Computed values

purple plague (AuAl2) in No. 225 | DFT-PBEsol | volume of the unit cell 217.3 Å³ | number of atoms in the cell 12 | volume per atom 18.10 Å³
Mg2Co4As3P in Amm2 | hybrid DFT (HSE06) (remark: doubtful) | volume of the unit cell 287.9 Å³ | number of formula units Z 2 | volume per atom 14.39 Å³
TiB2 in P-3m1 | DFT (r2SCAN) | volume of the unit cell 111.4 Å³ | number of atoms in the cell 12
Ta4WC4 in No. 87 | MACE-MPA-0 (machine-learned potential) | volume of the unit cell 215.6 Å³ | number of atoms in the cell 18 | volume per atom 11.98 Å³
Pd2TeSeS2 in No. 4 | rVV10 | volume of the unit cell (12 atoms) 272.2 Å³
Mo3N in No. 182 | PET-OMat-S (machine-learned potential) | volume of the unit cell 106.1 Å³ | number of formula units Z 2
La3TaO7 in Pnma | hybrid DFT (HSE06) | volume of the unit cell (Z = 4) 666.2 Å³ | volume per atom 15.14 Å³
CuFeO(AsO4) in No. 62 | DFT (r2SCAN) | volume of the unit cell (32 atoms) 377.9 Å³ | volume per atom 11.81 Å³